{"formula": "Ba3CrHf2O9", "sg": "C2/m", "xc": "r2SCAN+U", "V_zz(Cr) [×10²¹ V/m²]": -7.94, "η of the EFG at Cr": 0.05, "Cr quadrupolar coupling magnitude [MHz]": 28.8, "highest-frequency Cr NQR line [MHz]": 14.4, "V_zz(Hf) [×10²¹ V/m²]": -4.76, "η of the EFG at Hf": 0.29}
{"formula": "monoclinic calcium diantimonide (CaSb2)", "sg": "P21/m", "xc": "PBEsol with spin–orbit coupling", "median phonon energy weighted by contribution to the resistivity at 77 K [meV]": 8.4}
{"formula": "PbSnSeTe", "sg": "Pmm2", "case": "Sb substituting for Te (next to 4 Pb and 2 Sn), 1 in 8", "xc": "r²SCAN", "a-axis lattice constant [Å]": 4.411, "lattice parameter b [Å]": 6.253, "lattice constant c [Å]": 9.077, "doped-site bond distance d_avg, averaged over the 6 nearest neighbours [Å]": 3.143, "relative change in volume per atom [%]": -0.325}
{"formula": "Sc4RuAg2Ga", "sg": "R-3m", "xc": "PBEsol", "formation energy per atom [eV atom⁻¹]": -0.48}
{"formula": "trigonal InB5P3Sb3", "sg": "P3m1", "xc": "PBEsol", "remark": "without LO-TO splitting", "highest optical phonon frequency at Γ [cm-1]": 780}
{"formula": "monoclinic Sr2CAs2ClBr", "sg": "Cm", "xc": "r²SCAN", "formation energy per atom [eV atom⁻¹]": -1.19}
{"formula": "NiCrO4", "sg": "Cmcm", "xc": "HSE06", "computed smallest valence-to-conduction band separation at the same k-point [eV]": 3.18}
{"formula": "monoclinic Ir4Mn", "sg": "C2/m", "case": "at 8 GPa", "xc": "LDA", "DOS within ~0.4 eV of E_F [states/eV per atom]": 0.938, "largest local magnetic moment (spin contribution) [μB]": 1.704}